- orthorhombic SrCaGe in No. 62, negative charge carriers (e⁻): r2SCAN + SOC (remark: The undoped crystal's own electrons and holes change the coefficient by 10 μV/K or more up to 10¹⁸ per cm³ at 900 K, and the second set's often at heavier doping and lower temperature too. Those values hang on the gap, and on giving electrons and holes the same relaxation time. r2SCAN usually makes a gap too narrow) thermopower S with 1e+18 carriers/cm³ at 300 K -369 μV/K, thermopower S with 1e+19 carriers/cm³ at 300 K -181 μV/K, thermopower S with 1e+20 carriers/cm³ at 300 K -54 μV/K, thermopower S with 1e+21 carriers/cm³ at 300 K -44 μV/K
- n = 2 Ruddlesden–Popper Sr3Ti2O7, p-type conduction: HSE06 + SOC thermopower S with 1e+18 carriers/cm³ at 300 K 627 μV/K, thermopower S with 1e+19 carriers/cm³ at 300 K 429 μV/K, thermopower S with 1e+20 carriers/cm³ at 300 K 240 μV/K, thermopower S with 1e+21 carriers/cm³ at 300 K 116 μV/K
- monoclinic MgSc2HfN4 in No. 10, negative charge carriers (e⁻): r2SCAN + SOC (remark: The undoped crystal's own electrons and holes change the coefficient by 10 μV/K or more up to 10¹⁸ per cm³ at 300 K, up to 10¹⁹ at 600 K and up to 10²⁰ at 900 K, and the second set's often at heavier doping and lower temperature too. Those values hang on the gap, and on giving electrons and holes the same relaxation time. r2SCAN usually makes a gap too narrow. HSE06 gives these bands a gap of 0.72 eV) thermopower S with 1e+18 carriers/cm³ at 300 K -284 μV/K, thermopower S with 1e+19 carriers/cm³ at 300 K -195 μV/K, thermopower S with 1e+20 carriers/cm³ at 300 K -64 μV/K
- tetragonal Hf2TiNi4Sb4 in No. 121, negative charge carriers (e⁻): r2SCAN + SOC (remark: The undoped crystal's own electrons and holes change the coefficient by 10 μV/K or more up to 10¹⁸ per cm³ at 600 K and up to 10¹⁹ at 900 K, and the second set's often at heavier doping and lower temperature too. Those values hang on the gap, and on giving electrons and holes the same relaxation time. HSE06 gives these bands a gap of 0.73 eV) thermopower S with 1e+18 carriers/cm³ at 300 K -583 μV/K, thermopower S with 1e+19 carriers/cm³ at 300 K -386 μV/K, thermopower S with 1e+20 carriers/cm³ at 300 K -202 μV/K, thermopower S with 1e+21 carriers/cm³ at 300 K -76 μV/K
- LaBiOS2 in P4/nmm, holes: r2SCAN + SOC (remark: The undoped crystal's own electrons and holes change the coefficient by 10 μV/K or more up to 10¹⁸ per cm³ at 600 K and up to 10¹⁹ at 900 K, and the second set's often at heavier doping and lower temperature too. Those values, of which some even have their sign reversed, hang on the gap, and on giving electrons and holes the same relaxation time. r2SCAN usually makes a gap too narrow. HSE06 gives these bands a gap of 0.68 eV) thermopower S with 1e+18 carriers/cm³ at 300 K 500 μV/K, thermopower S with 1e+19 carriers/cm³ at 300 K 302 μV/K, thermopower S with 1e+20 carriers/cm³ at 300 K 107 μV/K, thermopower S with 1e+21 carriers/cm³ at 300 K 31 μV/K
- tetragonal ordered BeTe0.75Se0.25 in No. 115, negative charge carriers (e⁻): r2SCAN + SOC thermopower S with 1e+18 carriers/cm³ at 300 K -409 μV/K, thermopower S with 1e+19 carriers/cm³ at 300 K -223 μV/K, thermopower S with 1e+20 carriers/cm³ at 300 K -98 μV/K, thermopower S with 1e+21 carriers/cm³ at 300 K -30 μV/K
- monoclinic Na(CH4ON2)Cl·H2O in No. 5, negative charge carriers (e⁻): HSE06 + SOC thermopower S with 1e+18 carriers/cm³ at 300 K -422 μV/K, thermopower S with 1e+19 carriers/cm³ at 300 K -230 μV/K, thermopower S with 1e+20 carriers/cm³ at 300 K -78 μV/K
- trigonal Ba10(PO4)6S in No. 147, negative charge carriers (e⁻): r2SCAN + SOC thermopower S with 1e+18 carriers/cm³ at 300 K -537 μV/K, thermopower S with 1e+19 carriers/cm³ at 300 K -341 μV/K, thermopower S with 1e+20 carriers/cm³ at 300 K -163 μV/K, thermopower S with 1e+21 carriers/cm³ at 300 K -34 μV/K
- monoclinic LaPdScTe3 in No. 11, negative charge carriers (e⁻): r2SCAN + SOC (remark: The undoped crystal's own electrons and holes change the coefficient by 10 μV/K or more up to 10²⁰ per cm³ at 300 K, up to 10²⁰ at 600 K and up to 10²⁰ at 900 K, and the second set's often at heavier doping and lower temperature too. Those values hang on the overlap, and on giving electrons and holes the same relaxation time. r2SCAN can close a real gap. HSE06 gives these bands no gap) thermopower S with 1e+18 carriers/cm³ at 300 K -3 μV/K, thermopower S with 1e+19 carriers/cm³ at 300 K -5 μV/K, thermopower S with 1e+20 carriers/cm³ at 300 K -23 μV/K, thermopower S with 1e+21 carriers/cm³ at 300 K -25 μV/K
- monoclinic YBi2InO6 in No. 14, negative charge carriers (e⁻): r2SCAN + SOC thermopower S with 1e+18 carriers/cm³ at 300 K -616 μV/K, thermopower S with 1e+19 carriers/cm³ at 300 K -418 μV/K, thermopower S with 1e+20 carriers/cm³ at 300 K -226 μV/K, thermopower S with 1e+21 carriers/cm³ at 300 K -64 μV/K
- RhAsP in P21/c, holes: r2SCAN + SOC (remark: The undoped crystal's own electrons and holes change the coefficient by 10 μV/K or more up to 10¹⁸ per cm³ at 600 K and up to 10¹⁹ at 900 K, and the second set's often at heavier doping and lower temperature too. Those values hang on the gap, and on giving electrons and holes the same relaxation time. r2SCAN usually makes a gap too narrow. HSE06 gives these bands a gap of 0.87 eV) thermopower S with 1e+18 carriers/cm³ at 300 K 470 μV/K, thermopower S with 1e+19 carriers/cm³ at 300 K 280 μV/K, thermopower S with 1e+20 carriers/cm³ at 300 K 120 μV/K, thermopower S with 1e+21 carriers/cm³ at 300 K 46 μV/K
- TaS5 in P21/m, electrons: r2SCAN + SOC (remark: The undoped crystal's own electrons and holes change the coefficient by 10 μV/K or more up to 10²¹ per cm³ at 300 K, up to 10²¹ at 600 K and up to 10²¹ at 900 K, and the second set's often at heavier doping and lower temperature too. Those values hang on the overlap, and on giving electrons and holes the same relaxation time. r2SCAN can close a real gap. HSE06 gives these bands no gap) thermopower S with 1e+18 carriers/cm³ at 300 K -6 μV/K, thermopower S with 1e+19 carriers/cm³ at 300 K -6 μV/K, thermopower S with 1e+20 carriers/cm³ at 300 K -6 μV/K, thermopower S with 1e+21 carriers/cm³ at 300 K -3 μV/K
- tetragonal Ag2CdO4 in No. 88, p-type conduction: r2SCAN + SOC (remark: The undoped crystal's own electrons and holes change the coefficient by 10 μV/K or more up to 10¹⁹ per cm³ at 900 K, and the second set's often at heavier doping and lower temperature too. Those values, of which some even have their sign reversed, hang on the gap, and on giving electrons and holes the same relaxation time. r2SCAN usually makes a gap too narrow. HSE06 gives these bands a gap of 2.15 eV; The holes are so heavy that they may hop rather than move in bands, which the calculation assumes) thermopower S with 1e+18 carriers/cm³ at 300 K 802 μV/K, thermopower S with 1e+19 carriers/cm³ at 300 K 604 μV/K, thermopower S with 1e+20 carriers/cm³ at 300 K 406 μV/K, thermopower S with 1e+21 carriers/cm³ at 300 K 210 μV/K
- monoclinic Ag2BiScSe4 in No. 10, negative charge carriers (e⁻): HSE06 + SOC thermopower S with 1e+18 carriers/cm³ at 300 K -342 μV/K, thermopower S with 1e+19 carriers/cm³ at 300 K -197 μV/K, thermopower S with 1e+20 carriers/cm³ at 300 K -136 μV/K, thermopower S with 1e+21 carriers/cm³ at 300 K -41 μV/K
- monoclinic KSbP2S6 in No. 4, p-type conduction: r2SCAN + SOC thermopower S with 1e+18 carriers/cm³ at 300 K 569 μV/K, thermopower S with 1e+19 carriers/cm³ at 300 K 372 μV/K, thermopower S with 1e+20 carriers/cm³ at 300 K 193 μV/K, thermopower S with 1e+21 carriers/cm³ at 300 K 93 μV/K
- monoclinic K2HfF6 in No. 15, negative charge carriers (e⁻): r2SCAN + SOC (remark: The electrons are so heavy that they may hop rather than move in bands, which the calculation assumes) thermopower S with 1e+18 carriers/cm³ at 300 K -712 μV/K, thermopower S with 1e+19 carriers/cm³ at 300 K -514 μV/K, thermopower S with 1e+20 carriers/cm³ at 300 K -320 μV/K, thermopower S with 1e+21 carriers/cm³ at 300 K -149 μV/K
- vaterite-type YBO3 in C2/c, holes: HSE06 + SOC thermopower S with 1e+18 carriers/cm³ at 300 K 740 μV/K, thermopower S with 1e+19 carriers/cm³ at 300 K 542 μV/K, thermopower S with 1e+20 carriers/cm³ at 300 K 343 μV/K, thermopower S with 1e+21 carriers/cm³ at 300 K 147 μV/K
- Ba6SnNb4O18 in R-3m, electrons: r2SCAN + SOC thermopower S with 1e+18 carriers/cm³ at 300 K -751 μV/K, thermopower S with 1e+19 carriers/cm³ at 300 K -553 μV/K, thermopower S with 1e+20 carriers/cm³ at 300 K -357 μV/K, thermopower S with 1e+21 carriers/cm³ at 300 K -167 μV/K
- tetragonal Pt3Ge in No. 140, p-type conduction: r2SCAN + SOC (remark: The undoped crystal's own electrons and holes change the coefficient by 10 μV/K or more up to 10²¹ per cm³ at 300 K, up to 10²¹ at 600 K and up to 10²¹ at 900 K, and the second set's often at heavier doping and lower temperature too. Those values hang on the overlap, and on giving electrons and holes the same relaxation time. HSE06 gives these bands no gap) thermopower S with 1e+18 carriers/cm³ at 300 K 39 μV/K, thermopower S with 1e+19 carriers/cm³ at 300 K 40 μV/K, thermopower S with 1e+20 carriers/cm³ at 300 K 48 μV/K, thermopower S with 1e+21 carriers/cm³ at 300 K 62 μV/K
- InNbO4 in P2/c, electrons: HSE06 + SOC thermopower S with 1e+18 carriers/cm³ at 300 K -620 μV/K, thermopower S with 1e+19 carriers/cm³ at 300 K -424 μV/K, thermopower S with 1e+20 carriers/cm³ at 300 K -240 μV/K, thermopower S with 1e+21 carriers/cm³ at 300 K -103 μV/K
- monoclinic Cd3O2S in No. 9, p-type conduction: HSE06 + SOC thermopower S with 1e+18 carriers/cm³ at 300 K 546 μV/K, thermopower S with 1e+19 carriers/cm³ at 300 K 350 μV/K, thermopower S with 1e+20 carriers/cm³ at 300 K 174 μV/K, thermopower S with 1e+21 carriers/cm³ at 300 K 74 μV/K
- tetragonal TaSiAs in No. 129, p-type conduction: r2SCAN + SOC (remark: The undoped crystal's own electrons and holes change the coefficient by 10 μV/K or more up to 10²¹ per cm³ at 300 K, up to 10²¹ at 600 K and up to 10²¹ at 900 K, and the second set's often at heavier doping and lower temperature too. Those values hang on the overlap, and on giving electrons and holes the same relaxation time. r2SCAN can close a real gap. HSE06 gives these bands no gap) thermopower S with 1e+18 carriers/cm³ at 300 K 4 μV/K, thermopower S with 1e+19 carriers/cm³ at 300 K 4 μV/K, thermopower S with 1e+20 carriers/cm³ at 300 K 6 μV/K, thermopower S with 1e+21 carriers/cm³ at 300 K 15 μV/K
- LiAs in P21/c, holes: HSE06 + SOC thermopower S with 1e+18 carriers/cm³ at 300 K 499 μV/K, thermopower S with 1e+19 carriers/cm³ at 300 K 302 μV/K, thermopower S with 1e+20 carriers/cm³ at 300 K 119 μV/K, thermopower S with 1e+21 carriers/cm³ at 300 K 30 μV/K
- CrB-type NbB, negative charge carriers (e⁻): HSE06 + SOC thermopower S with 1e+18 carriers/cm³ at 300 K -11 μV/K, thermopower S with 1e+19 carriers/cm³ at 300 K -11 μV/K, thermopower S with 1e+20 carriers/cm³ at 300 K -10 μV/K, thermopower S with 1e+21 carriers/cm³ at 300 K -9 μV/K
- orthorhombic ZnInON in No. 26, negative charge carriers (e⁻): HSE06 + SOC thermopower S with 1e+18 carriers/cm³ at 300 K -239 μV/K, thermopower S with 1e+19 carriers/cm³ at 300 K -86 μV/K, thermopower S with 1e+20 carriers/cm³ at 300 K -24 μV/K
- Ag2HgGeTe2Se2 in Fmm2, electrons: r2SCAN + SOC (remark: The undoped crystal's own electrons and holes change the coefficient by 10 μV/K or more up to 10¹⁹ per cm³ at 300 K, up to 10¹⁹ at 600 K and up to 10²⁰ at 900 K, and the second set's often at heavier doping and lower temperature too. Those values hang on the overlap, and on giving electrons and holes the same relaxation time. r2SCAN can close a real gap. HSE06 gives these bands a gap of 0.20 eV) thermopower S with 1e+18 carriers/cm³ at 300 K -62 μV/K, thermopower S with 1e+19 carriers/cm³ at 300 K -119 μV/K, thermopower S with 1e+20 carriers/cm³ at 300 K -47 μV/K
- orthorhombic Mg3SeS2 in No. 71, negative charge carriers (e⁻): r2SCAN + SOC thermopower S with 1e+18 carriers/cm³ at 300 K -451 μV/K, thermopower S with 1e+19 carriers/cm³ at 300 K -258 μV/K, thermopower S with 1e+20 carriers/cm³ at 300 K -95 μV/K, thermopower S with 1e+21 carriers/cm³ at 300 K -24 μV/K
- Na3TlO2 in Pnma, electrons: HSE06 + SOC thermopower S with 1e+18 carriers/cm³ at 300 K -522 μV/K, thermopower S with 1e+19 carriers/cm³ at 300 K -325 μV/K, thermopower S with 1e+20 carriers/cm³ at 300 K -144 μV/K, thermopower S with 1e+21 carriers/cm³ at 300 K -27 μV/K
- orthorhombic ordered Sr0.75Ca0.25O in No. 65, negative charge carriers (e⁻): HSE06 + SOC thermopower S with 1e+18 carriers/cm³ at 300 K -494 μV/K, thermopower S with 1e+19 carriers/cm³ at 300 K -302 μV/K, thermopower S with 1e+20 carriers/cm³ at 300 K -138 μV/K, thermopower S with 1e+21 carriers/cm³ at 300 K -37 μV/K
- orthorhombic Rb2BeF4 in No. 62, p-type conduction: r2SCAN + SOC (remark: The holes are so heavy that they may hop rather than move in bands, which the calculation assumes) thermopower S with 1e+18 carriers/cm³ at 300 K 818 μV/K, thermopower S with 1e+19 carriers/cm³ at 300 K 620 μV/K, thermopower S with 1e+20 carriers/cm³ at 300 K 421 μV/K, thermopower S with 1e+21 carriers/cm³ at 300 K 223 μV/K
- tetragonal SrSnP in No. 129, negative charge carriers (e⁻): r2SCAN + SOC (remark: The undoped crystal's own electrons and holes change the coefficient by 10 μV/K or more up to 10²¹ per cm³ at 300 K, up to 10²¹ at 600 K and up to 10²¹ at 900 K, and the second set's often at heavier doping and lower temperature too. Those values hang on the overlap, and on giving electrons and holes the same relaxation time. r2SCAN can close a real gap. HSE06 gives these bands no gap) thermopower S with 1e+21 carriers/cm³ at 300 K -2 μV/K
- monoclinic Cu2HgSnSeS3 in No. 8, p-type conduction: HSE06 + SOC thermopower S with 1e+18 carriers/cm³ at 300 K 525 μV/K, thermopower S with 1e+19 carriers/cm³ at 300 K 332 μV/K, thermopower S with 1e+20 carriers/cm³ at 300 K 168 μV/K, thermopower S with 1e+21 carriers/cm³ at 300 K 60 μV/K